* Bi12TiO20 (I23): r2SCAN C_v(50 K) 218 J/(mol K), C_v(100 K) 393 J/(mol K), C_v(200 K) 594 J/(mol K), C_v(298 K) 690 J/(mol K), C_v(600 K) 782 J/(mol K), C_v(1000 K) 808 J/(mol K)